| formula | space group | system | theory | min. optical phonon freq. at Γ (imag. as negative) [1/cm] |
|---|---|---|---|---|
| tetragonal Cd2GeTe4 | #82 | in the Hg2GeTe4 lattice | HSE06 | 44.94 |